Simulation summary

Calculations on trogtalite (CoSe2) with vdW-DF2 yield a total magnetic moment of 1.00 μB/formula unit. With r2SCAN, we obtain for NbFeP (niobium iron phosphide) [Pnma, #62] a net magnetic moment of 0.00 μB per formula unit. With LDA, we obtain for Zr3C2N [P-3m1, #164] a net moment of 0.00 μB/formula unit. With r2SCAN+rVV10, we obtain for Cl2O3F4 [Pnma, #62] a magnetic moment of 0.00 μB/formula unit. Calculations on Pb3WO6 [Cmc21] with PBE yield a magnetic moment of 0.00 μB per formula unit. Calculations on Ca6KCsSi2As2 [P2/m, #10] with r2SCAN yield a net moment of 0.00 μB/formula unit. Calculations on Li4Mn8Fe3AlO16 [Pmmm] with r2SCAN+U (remark: the magnetic order is undecided) yield a net moment per formula unit of 2.98 μB. With PBE, we obtain for intermetallic NdAuAl [P6_3/mmc, #194] (remark: another spin order may be lower) a magnetic moment per formula unit of 3.68 μB. With r2SCAN+rVV10, we obtain for KSc2F7 [Cmmm] a net magnetic moment of 0.00 μB per formula unit. With r2SCAN, we obtain for AgRu2P4O14 [P-1, #2] a net magnetic moment per f.u. of 3.00 μ_B. With BEEF-vdW, we obtain for C15 Cr2Nb a magnetic moment per formula unit of 0.00 μB. Calculations on Ba2Ge3O8 [P2_1/c, #14] with r2SCAN0 yield a net moment per formula unit of 0.00 μB. With LDA, we obtain for intermetallic Co4Cu5 [I4/mmm, #139] (remark: another spin order may be lower) a magnetic moment of 5.99 μB/formula unit. With RS-DDH, we obtain for LaCrF6 (lanthanum chromium fluoride) [Fm-3m, #225] (remark: other calculations of this phase find no net moment) a magnetic moment of 3.00 μB per formula unit. With r2SCAN+rVV10, we obtain for Tl2Ca7N2Te [Cmmm, #65] a magnetic moment of 0.00 μB/formula unit. Calculations on BaFeGaO4 (barium iron gallium oxide) [Cmc2_1, #36] with r2SCAN yield a net moment per formula unit of 0.00 μB. Calculations on gamma-FeNaO2 with r2SCAN+U yield a magnetic moment of 0.00 μB/formula unit. With PBE, we obtain for cubic Laves phase Fe2Hf a magnetic moment of 3.21 μB per formula unit. With r2SCAN+rVV10, we obtain for Sr3B2Se6 [R-3c, #167] a total magnetic moment per formula unit of 0.00 μB. With rev-vdW-DF2, we obtain for As2Se3 [R-3m] a net magnetic moment of 0.00 μB per formula unit. With HSE06, we obtain for RbCoO2 (rubidium cobalt oxide) [Pna2_1, #33] a magnetic moment of 0.00 μB per formula unit. With r2SCAN+rVV10, we obtain for Rb2Th2Te5 (rubidium thorium telluride) [Cmce, #64] a magnetic moment per formula unit of 0.00 μB. With r2SCAN+rVV10, we obtain for Cu2CrI6 [R3] (remark: another spin order may be lower) a total magnetic moment per formula unit of 2.80 μB. With r2SCAN, we obtain for intermetallic Ti3Fe2Zn3 [P-62m, #189] a magnetic moment of 0.50 μB per formula unit. Calculations on YCo4P2 [P42/mnm] with r2SCAN (remark: the magnetic order is undecided) yield a net magnetic moment of 5.59 μB per formula unit. Calculations on YInO3 (yttrium indium oxide) [P6_3/mmc, #194] with r2SCAN yield a total magnetic moment per formula unit of 0.00 μB. With r2SCAN, we obtain for CoNi2Pt2Pd [I-4m2] (remark: another spin order may be lower) a magnetic moment of 4.81 μB per formula unit. With WC, we obtain for KMnCl3 (potassium manganese chloride) [P4/mbm, #127] (remark: not the ground state) a total spin moment per formula unit of 5.0 μB. With r2SCAN, we obtain for intermetallic Co3Ni5 [Cmmm, #65] a total magnetic moment of 9.31 μB per formula unit. With r2SCAN+rVV10, we obtain for LiThPbSb (lithium thorium lead antimonide) [P4/nmm, #129] a magnetic moment of 0.00 μB per formula unit. With OFR2, we obtain for Sr2CuWO6 [C2/m] (remark: other calculations of this phase find no net moment) a magnetic moment of 1.0 μB/formula unit. Calculations on MnSn2 [I4/mcm] with LAK (remark: other calculations of this phase find no net moment) yield a magnetic moment of 3.43 μB/formula unit.